First-principles data

compound & space group & system & theory & remark & result \\
\hline
Au2 O7 Se2 & No. 32 & hole-type charge carriers & HSE06 + SOC & The holes are so heavy that they may hop rather than move in bands, which the calculation assumes & Seebeck coefficient at 300 K (doping 1e+18 per cm³) 785 μV/K; Seebeck coefficient at 300 K (doping 1e+19 per cm³) 587 μV/K; Seebeck coefficient at 300 K (doping 1e+20 per cm³) 388 μV/K; Seebeck coefficient at 300 K (doping 1e+21 per cm³) 191 μV/K \\
Al12 Ca1 O27 Si4 & No. 147 & electrons as charge carriers & r2SCAN + SOC & - & Seebeck coefficient at 300 K (doping 1e+18 per cm³) -396 μV/K; Seebeck coefficient at 300 K (doping 1e+19 per cm³) -204 μV/K; Seebeck coefficient at 300 K (doping 1e+20 per cm³) -59 μV/K \\